Experimentally, SiC (3C, F-43m) has a pressure slope of the gap of -3.4 meV/GPa (from re-analysis of measured pressure data). Experimentally, SiC (phase not stated) has a bulk modulus of 227 GPa.
Task: estimate the DFT (r2SCAN) result for 21H-SiC (P3m1).
Answer: first-order pressure coefficient of the electronic gap -1.7 meV/GPa, calculated volume deformation potential of the band gap a_V 0.38 eV, calculated slope of the minimum direct gap vs. ln(V/V_0) 0.12 eV and B 228 GPa

Q: What does DFT (r2SCAN) give for K3Rh(C2O4)2Cl2·4H2O (C2/m)?
A: The first-order pressure coefficient of the electronic gap is 11.6 meV/GPa, the calculated volume deformation potential of the band gap a_V is -0.27 eV, the calculated slope of the minimum direct gap vs. ln(V/V_0) is -0.22 eV and the B is 23.0 GPa.

Q: What does r2SCAN+rVV10 give for C22H22O4 (P-1)?
A: The first-order pressure coefficient of the electronic gap is -86.8 meV/GPa, the calculated volume deformation potential of the band gap a_V is 1.07 eV, the calculated slope of the minimum direct gap vs. ln(V/V_0) is 0.54 eV and the B is 12.3 GPa.

Q: What does r2SCAN+rVV10 give for BaS3 (Aea2)?
A: The first-order pressure coefficient of the electronic gap is -27.8 meV/GPa, the calculated volume deformation potential of the band gap a_V is 0.86 eV, the calculated slope of the minimum direct gap vs. ln(V/V_0) is 0.86 eV and the B is 30.8 GPa.

Q: What does DFT (r2SCAN) give for O5SZn2 (C2/m)?
A: The first-order pressure coefficient of the electronic gap is 6.4 meV/GPa, the calculated volume deformation potential of the band gap a_V is -0.32 eV, the calculated slope of the minimum direct gap vs. ln(V/V_0) is -1.42 eV and the B is 49.2 GPa.

Task: estimate the r2SCAN+U result for BaFe2NdO5 (Pmma) (remark: 4f levels left out; 4f moments left out).
Answer: first-order pressure coefficient of the electronic gap -23.0 meV/GPa, calculated volume deformation potential of the band gap a_V 3.05 eV, calculated slope of the minimum direct gap vs. ln(V/V_0) 3.20 eV, d ln M/d ln V 0.17 and B 133 GPa

Q: What does r2SCAN+U give for BiMnO6Sr3 (P21/c)?
A: The first-order pressure coefficient of the electronic gap is 27.0 meV/GPa, the calculated volume deformation potential of the band gap a_V is -2.30 eV, the calculated slope of the minimum direct gap vs. ln(V/V_0) is -2.31 eV, the d ln M/d ln V is 0.16 and the B is 85.3 GPa.

Q: What does DFT (r2SCAN) give for CuAlGeS4 (I-4)?
A: The first-order pressure coefficient of the electronic gap is 8.6 meV/GPa, the calculated volume deformation potential of the band gap a_V is -0.43 eV, the calculated slope of the minimum direct gap vs. ln(V/V_0) is -0.77 eV and the B is 50.4 GPa.

Q: What does r2SCAN+rVV10 give for Na2Cu(C5O5)2·6H2O (P-1)?
A: The first-order pressure coefficient of the electronic gap is 17.2 meV/GPa, the calculated volume deformation potential of the band gap a_V is -0.42 eV, the calculated slope of the minimum direct gap vs. ln(V/V_0) is -0.76 eV and the B is 24.6 GPa.

Q: What does r2SCAN+rVV10 give for C28H28Br2Cd2N4O10 (P-1)?
A: The first-order pressure coefficient of the electronic gap is -310 meV/GPa, the calculated volume deformation potential of the band gap a_V is 3.01 eV, the calculated slope of the minimum direct gap vs. ln(V/V_0) is 2.95 eV and the B is 9.7 GPa.

Q: What does r2SCAN+U give for Mn3O8Ti (P63mc)?
A: The first-order pressure coefficient of the electronic gap is 22.4 meV/GPa, the calculated volume deformation potential of the band gap a_V is -3.29 eV, the calculated slope of the minimum direct gap vs. ln(V/V_0) is -3.95 eV, the d ln M/d ln V is 0.49 and the B is 147 GPa.

Task: estimate the DFT (r2SCAN) result for Ag2CdSiS4 (I-42m).
Answer: first-order pressure coefficient of the electronic gap 47.5 meV/GPa, calculated volume deformation potential of the band gap a_V -3.04 eV, calculated slope of the minimum direct gap vs. ln(V/V_0) -2.63 eV and B 64.0 GPa

Task: estimate the r2SCAN+rVV10 result for AgMnNaTe2 (P3m1).
Answer: first-order pressure coefficient of the electronic gap -49.3 meV/GPa, calculated volume deformation potential of the band gap a_V 1.55 eV, d ln M/d ln V 0.07 and B 31.5 GPa

Q: What does DFT (r2SCAN) give for CsCa(CO3)F (P-62m)?
A: The first-order pressure coefficient of the electronic gap is 57.4 meV/GPa, the calculated volume deformation potential of the band gap a_V is -3.12 eV, the calculated slope of the minimum direct gap vs. ln(V/V_0) is -3.12 eV and the B is 54.3 GPa.

Q: What does r2SCAN+U+rVV10 give for Cl6MoTl2 (I4/mmm)?
A: The first-order pressure coefficient of the electronic gap is -86.5 meV/GPa, the calculated volume deformation potential of the band gap a_V is 2.10 eV, the calculated slope of the minimum direct gap vs. ln(V/V_0) is 1.05 eV, the d ln M/d ln V is 0.05 and the B is 24.3 GPa.

Q: What does r2SCAN+rVV10 give for C18H20Cl6N2O2Pt (P-1)?
A: The first-order pressure coefficient of the electronic gap is -28.5 meV/GPa, the calculated volume deformation potential of the band gap a_V is 0.36 eV, the calculated slope of the minimum direct gap vs. ln(V/V_0) is 0.00 eV and the B is 12.7 GPa.